| crystal | space group | theory | result |
|---|---|---|---|
| Zn3Al | I4/mmm | MS2 | conventional cell volume (8 atoms) 117.2 Å³ |
| MnNiPO5 | C2/c, no. 15 | PBE+U | conventional cell volume (32 atoms) 360.0 Å³ |
| RbZn4P3 | R-3m, no. 166 | DFT-r2SCAN | conventional cell volume (hexagonal axes) 494.0 Å³; number of atoms in the cell 24 |
| IrB | Cmcm, no. 63 | DFT-r2SCAN | conventional cell volume (Z = 4) 92.00 Å³ |
| ilmenite-type ZnTiO3 | R-3, no. 148 | DFT-PBEsol | conventional cell volume (hexagonal axes, Z = 6) 306.6 Å³ |
| MnFeSnSe3 | R3m, no. 160 | r²SCAN+rVV10 | conventional cell volume (hexagonal axes) 450.9 Å³; number of formula units Z 3 |
| Cs5S3 | I4/m, no. 87 | r²SCAN+rVV10 | conventional cell volume 1187 Å³; number of atoms in the cell 32 |
| Lu2PBi | P4/nmm, no. 129 | SOGGA11 | conventional cell volume (Z = 2) 236.5 Å³ |
| Ta2VW2C2 | I4/mmm, no. 139 | DFT-PBEsol | conventional cell volume (14 atoms) 178.9 Å³ |
| ScH2(BH4) | Pban, no. 50 | DFT-r2SCAN | conventional cell volume 115.0 Å³; number of formula units Z 2 |
| ordered MgHf0.5Zr0.5N2 | P2/m, no. 10 | DFT-r2SCAN | conventional cell volume (8 atoms) 90.71 Å³; volume per atom 11.34 Å³ |
| KBrCl2 | R-3m, no. 166 | DFT-HSE06 | conventional cell volume (hexagonal axes, 12 atoms) 493.4 Å³ |